Ag3As2O6 in #193 was studied in r2SCAN, where its unit-cell volume equals 278.1 Å³ and its number of atoms in the cell equals 22.
Sc8Sn4O11F10 in #1 was studied in r2SCAN+rVV10, where its unit-cell volume equals 414.2 Å³, its number of atoms in the cell equals 33 and its volume per atom equals 12.55 Å³.
Within r2SCAN, Ta3Mo2 in #139 is found to have a unit-cell volume of 168.9 Å³ and a number of formula units Z of 2.
BaSrEuBiO6 in #2 was studied in r2SCAN, where its unit-cell volume (20 atoms) equals 315.6 Å³.